DFT results

compound  space group  theory  result
Cs2Rb2Ni3In5  P-3m1  r2SCAN  unit cell volume 538.6 Å³; number of atoms in the cell 12
Cu2SiS3  Cmc2_1  HSEsol  unit cell volume (Z = 4) 414.0 Å³
Sc2AlN3  P3m1  AM05  volume of the conventional unit cell (6 atoms) 78.00 Å³
Li8Pb  I4/mmm  r2SCAN  unit-cell volume 361.3 Å³; number of formula units Z 2; volume per atom 20.07 Å³
Ag3VO4 (silver orthovanadate)  P-43n  r2SCAN  unit-cell volume 227.2 Å³; number of atoms in the cell 16
Ru3PtNi2  P3m1  AM05  unit cell volume (6 atoms) 76.63 Å³
LuCdSn  F-43m  SevenNet-0 (machine-learned potential)  cell volume V 322.9 Å³; number of atoms in the cell 12
NbIrGe  P-6m2  MACE-MPA-0 (machine-learned potential)  cell volume 46.58 Å³; number of atoms in the cell 3